DFT results

With r2SCAN+rVV10, we obtain for LaYAsS (space group R3m) a reflectivity (450 nm) of 27 %, a reflectivity (550 nm) of 23 %, a reflectivity (633 nm) of 14 % and a reflectivity (650 nm) of 12 %.
With r²SCAN, we obtain for Sr2Pd6Bi (space group C2/m) a reflectivity (450 nm) of 47 %, a reflectivity (550 nm) of 49 %, a reflectivity (633 nm) of 56 % and a reflectivity (650 nm) of 56 %.
With r²SCAN, we obtain for Pd$_{4}$In$_{3}$Sn (space group Im$\bar{3}$m) a reflectivity (450 nm) of 44 %, a reflectivity (550 nm) of 63 %, a reflectivity (633 nm) of 65 % and a reflectivity (650 nm) of 66 %.
Calculations on RhPdBi2 (space group P-3m1) with r²SCAN yield a reflectivity (450 nm) of 54 %, a reflectivity (550 nm) of 61 %, a reflectivity (633 nm) of 66 % and a reflectivity (650 nm) of 66 %.